Calculated properties

r²SCAN gives Cd2O4Pd [Pbam] an E_f of -1.0 eV per atom. LDA gives MnNiS3Se [Cm] (remark: doubtful: it includes the strain energy of another functional's geometry) an E_f of -0.5 eV per atom. r2SCAN+rVV10 gives CN2NbZr2 [I4/mmm] an E_f of -1.6 eV per atom. r²SCAN predicts that B24NbO48Sc7 [P1] has an E_f of -2.8 eV per atom.